DFT results

We ran r2SCAN on Sc8C3OSe3 (R-3m) and found that its resistivity–mean free path product along the worst axis is 54.7 ×10⁻¹⁶ Ω m².
When HfCuGe (hafnium copper germanide) (Pnma) is calculated with r2SCAN, the resistivity–mean free path product along the worst axis is 25.1 ×10⁻¹⁶ Ω m².
When intermetallic Y3Co (C2/m) is calculated with r2SCAN, the resistivity–mean free path product along the worst axis is 63.8 ×10⁻¹⁶ Ω m² and the current spin polarization is -16 %.
When AmSSe (P21/c) is calculated with r2SCAN, the resistivity–mean free path product along the worst axis is 31.1 ×10⁻¹⁶ Ω m² and the current spin polarization is -46 %.